Simulation summary

crystal; symmetry; theory; result
HfMnCu4; F-43m, #216; r2SCAN; "unscreened free-carrier plasma energy ħω_p 4.35 eV; lowest plasmon energy ħω_pl 10.39 eV; −ε1/ε2 at 633 nm 0.21; solar absorptance of an opaque sample 41 %; T_lum (film thickness 10 nm) 24 %; mean interband ε″ (800–2500 nm) 34"
ordered YAs0.8P0.2; I4/m, #87; r2SCAN; "unscreened free-carrier plasma energy ħω_p 1.74 eV; lowest plasmon energy ħω_pl 10.87 eV; solar absorptance of an opaque sample 63 %; T_lum (film thickness 10 nm) 40 %; hyperbolic window width 0.00 eV; mean interband ε″ (800–2500 nm) 5.8"
La3Ag9Au2; Immm, #71; r2SCAN; "unscreened free-carrier plasma energy ħω_p 3.49 eV; minimum unscreened ħω_p over polarizations 2.87 eV; lowest plasmon energy ħω_pl 8.64 eV; −ε1/ε2 at 633 nm 0.69; solar absorptance of an opaque sample 36 %; T_lum (film thickness 10 nm) 37 %"
Ru2ZnP; Cmcm, #63; r2SCAN; "unscreened free-carrier plasma energy ħω_p 4.17 eV; minimum unscreened ħω_p over polarizations 3.45 eV; lowest plasmon energy ħω_pl 21.75 eV; solar absorptance of an opaque sample 50 %; T_lum (film thickness 10 nm) 29 %; hyperbolic window width 0.00 eV"
Sr4Ag2Zn; R-3m, #166; r2SCAN; "unscreened free-carrier plasma energy ħω_p 3.20 eV; lowest plasmon energy ħω_pl 7.24 eV; −ε1/ε2 at 633 nm 1.5; solar absorptance of an opaque sample 35 %; T_lum (film thickness 10 nm) 62 %; hyperbolic window width 0.00 eV"
Ca4PdAg; C2/c, #15; r2SCAN; "unscreened free-carrier plasma energy ħω_p 3.13 eV; minimum unscreened ħω_p over polarizations 2.68 eV; lowest plasmon energy ħω_pl 9.42 eV; −ε1/ε2 at 633 nm 1.6; solar absorptance of an opaque sample 29 %; T_lum (film thickness 10 nm) 57 %"
Ti3NbPt12; P4/mmm, #123; r2SCAN; "unscreened free-carrier plasma energy ħω_p 2.67 eV; minimum unscreened ħω_p over polarizations 2.20 eV; solar absorptance of an opaque sample 41 %; T_lum (film thickness 10 nm) 10 %; hyperbolic window width 0.00 eV; mean interband ε″ (800–2500 nm) 30"
Ba2IrPdAl4; Amm2, #38; r2SCAN; "unscreened free-carrier plasma energy ħω_p 3.49 eV; minimum unscreened ħω_p over polarizations 2.47 eV; lowest plasmon energy ħω_pl 11.65 eV; −ε1/ε2 at 633 nm 0.35; solar absorptance of an opaque sample 44 %; T_lum (film thickness 10 nm) 46 %"
IrCu4Zn4; I4/mmm, #139; r2SCAN; "unscreened free-carrier plasma energy ħω_p 5.95 eV; minimum unscreened ħω_p over polarizations 5.26 eV; lowest plasmon energy ħω_pl 14.30 eV; −ε1/ε2 at 633 nm 0.46; solar absorptance of an opaque sample 31 %; T_lum (film thickness 10 nm) 23 %"
Ca2Rh4InGa3; P-4m2; r2SCAN; "unscreened free-carrier plasma energy ħω_p 3.64 eV; minimum unscreened ħω_p over polarizations 2.74 eV; lowest plasmon energy ħω_pl 12.80 eV; −ε1/ε2 at 633 nm 0.46; solar absorptance of an opaque sample 36 %; T_lum (film thickness 10 nm) 29 %"
MgZn6Ga6; P6/mmm; r2SCAN; "unscreened free-carrier plasma energy ħω_p 7.14 eV; minimum unscreened ħω_p over polarizations 7.00 eV; lowest plasmon energy ħω_pl 13.35 eV; −ε1/ε2 at 633 nm 1.6; solar absorptance of an opaque sample 14 %; T_lum (film thickness 10 nm) 9 %"
Pt2PdSn; P4/mmm, #123; r2SCAN; "unscreened free-carrier plasma energy ħω_p 2.36 eV; minimum unscreened ħω_p over polarizations 2.13 eV; lowest plasmon energy ħω_pl 19.55 eV; −ε1/ε2 at 633 nm 0.05; solar absorptance of an opaque sample 40 %; T_lum (film thickness 10 nm) 13 %"